DFT results

Sn(OH)F (space group P212121)
functional: r²SCAN+rVV10
net magnetic moment per f.u.: 0.00 μ_B

Rh2InBi2 intermetallic (space group P-3m1)
functional: DFT-PBEsol
total magnetic moment: 0.00 μB per formula unit

FePd3Ag intermetallic (space group Cmcm)
functional: vdW-DF
remark: another spin order may be lower
total spin moment: 3.95 μB per formula unit

cadmium zinc telluride CdZn2Te3 (space group Cc)
functional: HSEsol
total magnetization: 0.00 μB per formula unit

Sc2Fe2Ir4B (space group P4/mmm)
functional: DFT-r2SCAN
remark: the magnetic order is undecided
net magnetic moment: 0.00 μB/formula unit

lanthanum iridium phosphide LaIr2P2 (space group P4/nmm)
functional: DFT-r2SCAN
net magnetic moment per f.u.: 0.00 μ_B

OsAsPo (space group P21/c)
functional: DFT-r2SCAN
magnetic moment: 0.00 μB/formula unit

silver indium fluoride Ag3InF6 (space group R3)
functional: r²SCAN+rVV10
net magnetic moment: 0.00 μB per formula unit

NiGe(BO3)2 (space group R-3)
functional: r²SCAN+U
remark: the magnetic order is undecided
net magnetic moment: 2.0 μB per formula unit

Ga2ThI6 (space group P21/c)
functional: r²SCAN+rVV10
magnetic moment: 0.00 μB/formula unit

RuF2I2 (space group Cmmm)
functional: PBE0
total magnetic moment: 0.00 μB/formula unit

Ra2MnCl6 (space group P-3)
functional: r²SCAN+U
total magnetic moment: 0.00 μB/formula unit